Simulation summary

formula, symmetry, system, method, electronic heat capacity coefficient γ [mJ/(mol K²)]
A15 AlV3, -, -, PBEsol+DMFT, 31.740
tetragonal GaNi3Co4, I4/mmm, -, PBEsol+DMFT, 109.36
tetragonal Co2CaSi2, I4/mmm, "+2.4% biaxial strain in the (001) plane, other dimensions held", PBEsol+DMFT, 7.370
tetragonal ZnNiSc2, P4/mmm, -, PBEsol+DMFT, 6.228
rhombohedral PtNiH6, R-3, -, PBEsol+DMFT, 3.104
orthorhombic ordered ScMn2Si0.5Ge0.5C, Amm2, -, PBEsol+DMFT, 42.025
tetragonal CuWNi2, P4/mmm, -, PBEsol+DMFT, 6.016
trigonal WVS3Se, P3m1, -, PBEsol+DMFT, 12.540
orthorhombic Rh2CaB2, Fddd, "(0 1 0) surface plane, 4.6 Å film", PBEsol+DMFT, 6.200
tetragonal Co2TiTa, P4/mmm, -1.5% uniaxial strain along [001], PBEsol+DMFT, 17.024
hexagonal Ti2Ta3CN4, P-6m2, on the lattice of Ta3V2CN4, PBEsol+DMFT, 10.14
rhombohedral PdCo4Pt2, R3m, -, PBEsol+DMFT, 137.06